DFT results

crystal; space group; functional; remark; result
Ba2Pd6ZnSi; R-3m; DFT (r2SCAN); -; "energy above hull (E_hull) 65 meV per atom; energy of cohesion 4.09 eV/atom; density of states at the Fermi level 0.08 per eV per atom; unrenormalized Sommerfeld coefficient γ_0 1.9 mJ/(mol K²); ρ 7.89 g/cm³"
glassy Al₀.₆₂B₀.₃₂Mg₀.₀₆Ox; -; r2SCAN+rVV10; a learned potential made the glass; "phonon entropy at 300 K 1.55 k_B per atom; vibrational zero-point energy 103 meV per atom"